First-principles data

- CaYGa [Pnma]: r²SCAN elastic tensor component C44 29.6 GPa, elastic tensor component C55 34.9 GPa, elastic tensor component C66 42.2 GPa